With r2SCAN+U, we obtain for olivine NiPO4 (temp. 600 K) a cubic forces at classical thermal displacements percent of harmonic of 21, a four phonon percent of heat carrying phonons scattering of 10 and a tunnelling percent of conductivity of 14.